With GGA-PBEsol, we obtain for Br2Cs2I4Nb (C2/m, no. 12) a volume of the unit cell (Z = 2) of 695.2 Å³. With r²SCAN, we obtain for Ca2La3O14Sb3 (R-3m, no. 166) a unit cell volume (hexagonal axes) of 916.7 Å³ and a number of atoms in the cell of 66. Calculations on AsCoNb (Pnma, no. 62) with r²SCAN yield a volume of the unit cell (12 atoms) of 167.2 Å³. With r²SCAN, we obtain for B20 manganese monogermanide a cell volume V of 114.5 Å³ and a number of atoms in the cell of 8.